1. SrPb3Te4 in Cmmm: HSE calculated electronic band gap 1.5 eV